At the HSE06 hybrid DFT level, Tl₂CuPa₂S₆ (C2/m) shows a sizes of the largest moments within atomic spheres (Pa) of 0.44 μB.

According to r2SCAN meta-GGA, Y2Ag2Se3S (Cm) (at 300 K) has a frequency below which heat is carried (50%) of 31 cm-1 and a frequency below which heat is carried (90%) of 123 cm-1.

According to r2SCAN meta-GGA, ordered Mg₀.₇₅Hg₀.₂₅O (Cmmm) has an electron mass (along a) of 0.25 m_e, an electron mass (along b) of 0.27 m_e and an electron mass (along c) of 0.30 m_e.

At the r2SCAN meta-GGA level, Ca₂AgAu₇ (P4̄m2) shows a states at the Fermi level per eV per atom of its element (Ca 3d) of 0.36, a states at the Fermi level per eV per atom of its element (Ag 4d) of 0.068 and a states at the Fermi level per eV per atom of its element (Au 5d) of 0.088.

At the HSE06 hybrid DFT level, ZrMoSe₂Te₂ (P3m1) shows a density of states within about 0.2 eV of the Fermi level of 0.229 states/eV per atom.

At the HSE06 hybrid DFT level, V₂CoNi₃ (P4/mmm) (remark: doubtful: the cell isn't fully relaxed) shows a net moment of 0.43 μB per atom.

According to r2SCAN+U, FeAl₂TeO₈ (Cmmm) has a shear modulus of 143 GPa, a Young's modulus of 354 GPa, a Poisson ratio of 0.24, a density of 5.33 g/cm³, a hydrostatic bulk modulus of 218 GPa and a universal anisotropy index of 1.2.

According to r2SCAN+rVV10, C₁₄H₂₈CdN₂O₁₂S₂ (P1̄) has an electrons per atom (filled shells, N 2p) of 4.0, a band centre from the valence band top (filled shells, N 2p) of -7.33 eV, an electrons per atom (filled shells, H 1s) of 0.6, a band centre from the valence band top (filled shells, H 1s) of -6.11 eV, an electrons per atom (filled shells, Cd 4d) of 10 and a band centre from the valence band top (filled shells, Cd 4d) of -6.44 eV.